{"compound": "SrPt2Zn3", "space_group": "P6/mmm", "method": "DFT-r2SCAN", "reflectance (λ = 450 nm) [%]": 47, "reflectance (λ = 550 nm) [%]": 63, "reflectance (λ = 633 nm) [%]": 70, "reflectance (λ = 650 nm) [%]": 71}
{"compound": "Ir8Mg3Sc", "space_group": "P3m1, #156", "method": "DFT-r2SCAN", "reflectance (λ = 450 nm) [%]": 59, "reflectance (λ = 550 nm) [%]": 65, "reflectance (λ = 633 nm) [%]": 62, "reflectance (λ = 650 nm) [%]": 62}
{"compound": "Ag3Ba2P4", "space_group": "Ibam, #72", "method": "DFT-r2SCAN", "reflectance (λ = 450 nm) [%]": 38, "reflectance (λ = 550 nm) [%]": 34, "reflectance (λ = 633 nm) [%]": 30, "reflectance (λ = 650 nm) [%]": 29}
{"compound": "Nb3VMo4", "space_group": "Pmmm", "method": "DFT-r2SCAN", "reflectance (λ = 450 nm) [%]": 57, "reflectance (λ = 550 nm) [%]": 59, "reflectance (λ = 633 nm) [%]": 58, "reflectance (λ = 650 nm) [%]": 59}
{"compound": "La4CSeS2", "space_group": "P2/m, #10", "method": "r²SCAN+rVV10", "reflectance (λ = 450 nm) [%]": 18, "reflectance (λ = 550 nm) [%]": 15, "reflectance (λ = 633 nm) [%]": 22, "reflectance (λ = 650 nm) [%]": 24}
{"compound": "Al8Zn2Cu3", "space_group": "Cmmm, #65", "method": "DFT-r2SCAN", "reflectance (λ = 450 nm) [%]": 70, "reflectance (λ = 550 nm) [%]": 70, "reflectance (λ = 633 nm) [%]": 63, "reflectance (λ = 650 nm) [%]": 62}
{"compound": "Sn6GaSr2", "space_group": "Amm2, #38", "method": "DFT-r2SCAN", "reflectance (λ = 450 nm) [%]": 57, "reflectance (λ = 550 nm) [%]": 62, "reflectance (λ = 633 nm) [%]": 64, "reflectance (λ = 650 nm) [%]": 64}
{"compound": "GaLa3Ge", "space_group": "Pmmn, #59", "method": "DFT-r2SCAN", "reflectance (λ = 450 nm) [%]": 50, "reflectance (λ = 550 nm) [%]": 52, "reflectance (λ = 633 nm) [%]": 51, "reflectance (λ = 650 nm) [%]": 52}